Computed values

## PdNi₃Ge₄ (012) [P2₁/m, monoclinic], treated as non-magnetic
r2SCAN meta-GGA results
work function: 4.72 eV

## zinc metagermanate ilmenite, germanium-on-zinc antisite defect (GeZn), at the allowed chemical potentials that minimize its formation energy
r2SCAN with HSE06 band edges results
formation energy with Fermi level in mid gap: -0.81 eV

## HgMg3Se2Te2 [R3m]
MACE-MPA-0 (machine-learned potential) results
shear modulus (Hill average): 13.85 GPa
Young's modulus (Hill average): 37.09 GPa
elastic constant C11: 62.02 GPa
elastic constant C12: 28.98 GPa
elastic constant C13: 24.46 GPa
elastic constant C33: 64.68 GPa

## sodium cadmium orthophosphate (NaCdPO₄) [I4̄, tetragonal], -1.5% (100) biaxial strain
r2SCAN meta-GGA results
energy relative to the unstrained cell: 1.555 meV/atom
mean in-plane stress, positive in tension: -1.097 GPa

## Sb₂SiTe₄ [R3̄m, rhombohedral]
r2SCAN+rVV10 results
calculated least direct gap slope with log volume: 6.69 eV
hydrostatic bulk modulus: 33.0 GPa

## Ga₂YGe₂ [P3̄m1, trigonal], same cell size and shape as YAl₂Ge₂
MS2 results
calculated band gap: 0.00 eV

## HgBe7Te8 [C2], interstitial H
the study of a defect (r2SCAN, against HSE06's band edges) results
defect's formation energy in mid-gap, under the growth that favours it: 1.68 eV

## SnZrCa₂O₆ [R3, rhombohedral], temp. 600 K
r2SCAN meta-GGA results
median free path (heat carriers): 21 nm
median speed (heat carriers): 3.6 km/s
median lifetime (heat carriers): 4.4 ps